Computed values

Boltzmann equation in r2SCAN+U, with Sb's mass set to 192.2 predicts that FeSbO4 (space group I41md) (temperature: 300, mass of: Sb, mass: 192.2) has a r2SCAN+U BTE mode-averaged phonon linewidth normalized by frequency at 300 K with mass substitution on one element of 1.13 %, a coherence fraction κC/κL at 300 K (r2SCAN+U, BTE, one element's mass changed) of 2.14 %, a τ_4ph⁻¹/τ_tot⁻¹ of heat-carrying modes (300 K, BTE, r²SCAN+U, modified mass for one element) of 2.5 % and a phonon MFP at 50% κL accumulation at 300 K from the r2SCAN+U BTE with the atomic mass of one element modified of 92.8 nm.